Computed values

compound & space group & method & result \\
\hline
FeHfP & Pnma & r²SCAN & volume of the unit cell 163.1 Å³; number of atoms in the cell 12 \\
Bi2KRbZn2 & P-3m1 & GGA-PBEsol & unit cell volume 204.3 Å³; number of atoms in the cell 6; volume per atom 34.04 Å³ \\
B2CoW2 & Immm & MACE-MPA-0 (machine-learned potential) & unit cell volume (Z = 2) 104.1 Å³ \\
AlInP3Y & I4mm & PET-OMAD-S (machine-learned potential) & unit-cell volume 236.8 Å³; number of formula units Z 2 \\
Ca2O10RbTa3 & P4/mmm & GGA-PBE & cell volume (16 atoms) 237.3 Å³ \\
As4Fe4Na & P4mm & r²SCAN & unit cell volume (Z = 1) 192.7 Å³ \\
Au2Ca4O & P21/m & r²SCAN & unit cell volume 367.4 Å³; number of atoms in the cell 14 \\
La2Lu2OSi2 & I4/mmm & r²SCAN & volume of the unit cell 323.2 Å³; number of atoms in the cell 14 \\
I4Rb2Se & I4/mmm & SevenNet-0 (machine-learned potential) & cell volume V (14 atoms) 689.5 Å³; volume per atom 49.25 Å³ \\
Ca2OsN4 & P21 & r²SCAN & volume of the unit cell (14 atoms) 220.9 Å³ \\
MoAl4 & I4/m & LDA & unit-cell volume (Z = 2) 148.0 Å³; volume per atom 14.80 Å³ \\
BaO8Ta2Ti & C2/m & GGA-PBEsol & unit cell volume 396.9 Å³; number of atoms in the cell 24; volume per atom 16.54 Å³ \\
AlSb & F-43m & r²SCAN & cell volume V (Z = 4) 235.4 Å³; volume per atom 29.43 Å³ \\
AsO16P3Sc2V2 & Cm & GGA-PBEsol & unit cell volume (48 atoms) 546.6 Å³ \\
C24H36F3NO2 & P1 & r2SCAN+rVV10 & unit cell volume 539.2 Å³; number of formula units Z 1; volume per atom 8.170 Å³ \\
Br7Li3Sr2 & Cmc21 & r2SCAN+rVV10 & cell volume 1417 Å³; number of formula units Z 4; volume per atom 29.53 Å³ \\
B33 HfNi & Cmcm & r²SCAN & volume of the unit cell 127.8 Å³; number of formula units Z 4; volume per atom 15.98 Å³ \\
Al4YZr5 & P4/mmm & r2SCAN+D3(BJ)-ATM & cell volume 204.8 Å³; number of formula units Z 1 \\
Al2Cu3In & P4/mmm & PET-OMat-S (machine-learned potential) & conventional cell volume 88.25 Å³; number of atoms in the cell 6 \\
FeMnNi2 & Pmmm & GGA-PBEsol & unit cell volume 43.32 Å³; number of formula units Z 1; volume per atom 10.83 Å³ \\
S3Sc8Se3 & C2/m & r²SCAN & volume of the unit cell 580.8 Å³; number of formula units Z 2; volume per atom 20.74 Å³ \\
Co6Ge2Si & P-62m & optB88-vdW & unit cell volume (9 atoms) 103.2 Å³; volume per atom 11.47 Å³ \\
NbCuSn & P63/mmc & HSE06 & cell volume V 101.6 Å³; number of atoms in the cell 6 \\
AsCaNNi & P4/nmm & r2SCAN+rVV10 & volume of the conventional unit cell (Z = 2) 116.8 Å³; volume per atom 14.60 Å³ \\